Formula; Symmetry; System; Functional; Remark; Result
orthorhombic bismuth manganese chromium oxide BiMnCr₂O₈; Cmmm; -; r2SCAN+U; -; "elastic tensor component C11 459 GPa; elastic tensor component C12 15.5 GPa; elastic tensor component C13 134 GPa; elastic tensor component C22 425 GPa; elastic tensor component C23 149 GPa; elastic tensor component C33 426 GPa"
LaHgS2; Pmma; on the lattice of LaAuS2; DFT (PBEsol); -; D(E) averaged from about 0.2 eV below to about 0.2 eV above E_F 0.628 states/eV per atom
trigonal nickel zirconium tin oxide NiZrSnO₆; P312; -; r2SCAN+U+rVV10; -; E_f -2.05 eV/atom
orthorhombic hafnium tungsten silicide HfWSi; Pnma; (101) face; DFT (r2SCAN); -; WF 3.84 eV
hexagonal intermetallic AgPdGa; P6̄m2; -; WC; -; E_f -0.34 eV/atom
Ga5B2As4Sb3; R3m; -; DFT (PBEsol); -; D(E) averaged from about 0.4 eV below to about 0.4 eV above E_F 0.082 states/eV per atom
Ru(0001) in contact with Li-terminated γ-LiAlO2-type LiAlO₂(101); -; -; r2SCAN+rVV10 with HSE06 band edges; -; n-type Schottky barrier height 2.69 eV
HgGaAlSe4; I-4; -; r2SCAN+rVV10; -; "E_hull 3 meV per atom; atomization energy per atom 3.32 eV/atom; density 5.69 g/cm³; DFT+SOC formation energy -0.705 eV/atom"
Ag(110)/1L antimonene contact; -; -; r2SCAN+rVV10 with HSE06 band edges; this method failed a lab check: a barrier's change between two contacts, against spectra; "n-type Schottky barrier height 0.629 eV; p-type Schottky barrier height 0.84 eV"
NbICl3; Immm; -; r2SCAN+rVV10; -; "E_hull 14 meV per atom; atomization energy per atom 3.79 eV/atom; density 3.83 g/cm³; DFT+SOC formation energy -1.354 eV/atom"
orthorhombic barium lead mercury fluoride BaPb₂HgF₈; Pmmm; -; hybrid DFT (HSE06); -; "theoretical smallest direct band-gap energy E_g,dir 4.07 eV; theoretical band gap with SOC 3.93 eV; theoretical minimum direct band gap with spin-orbit coupling 3.98 eV"
hexagonal scandium ruthenium arsenide ScRuAs; P6̄2m; -; DFT (r2SCAN); -; bulk modulus B 168 GPa
orthorhombic lanthanum tantalum oxide LaTaO₄; Cmc2₁; -; DFT (r2SCAN); -; "electron–LO-phonon coupling constant α_e 3.49; binding energy of the electron polaron 254 meV; electron-polaron mass m_pol 3.4 m₀; averaged LO-phonon energy E_LO 70 meV"
rhombohedral ZnGeF₆; R3̄; evaluated at temperature T = 300 K; DFT (r2SCAN); -; "median mean free path of heat carriers 19 nm; κ-weighted median phonon speed 3.0 km s⁻¹; median phonon scattering time for heat-carrying modes 6.8 ps"
Ca3Pd2Zn; Pnma; -; DFT (r2SCAN); -; maximum ρλ over the transport axes 33.1 ×10⁻¹⁶ Ω m²
ZrVGe; P4/nmm; -; DFT (r2SCAN); -; absorptive part ε_2 of the interband dielectric function averaged from 800 to 2500 nm 31
rhombohedral intermetallic Y₄PdAg₂Ga; R3̄m; -; DFT (r2SCAN); -; "length of lattice vector a 5.060 angstrom; c 24.83 angstrom; density 6.764 g/cm³; nearest-neighbor distance averaged over all atoms 3.065 angstrom; shortest nearest-neighbor distance 3.041 angstrom"
LaFe6Al6; Immm; -; DFT (r2SCAN); -; La magnetic moment -0.16 μB
GeSe(100)/Ag₂BaS₂(0001) heterojunction; -; -; r2SCAN+rVV10 with HSE06 band edges; -; "VBM of GeSe relative to Ag₂BaS₂ 0.45 eV; CBM of GeSe relative to Ag₂BaS₂ -0.20 eV"
hexagonal Er₅Ge₃C; P6₃/mcm; -; DFT (r2SCAN); -; density 9.13 g/cm³
monoclinic PbSi₄C₃Ge₂; Cm; -; DFT (PBEsol); -; lowest optical phonon frequency at Γ (imaginary shown as negative) 72.73 cm⁻¹
orthorhombic intermetallic Y₃RhIr₂; Cmmm; -; DFT (r2SCAN); -; "minimum Y–Ir interatomic distance 2.95 angstrom; minimum Y–Rh interatomic distance 2.96 angstrom"
TlAsS2; R3m; -; RPA@r2SCAN; -; E_f -0.27 eV/atom
rhombohedral gallium scandium aluminum oxide Ga₂ScAlO₆; R3; -; TASK; -; electron effective mass m* 0.45 m₀